Computed values

Compound, Space group, Method, Cell volume V (64 atoms) [Å³]
cubic AlTi₇N₈, "Fm3̄m, #225", r²SCAN+rVV10, 595.2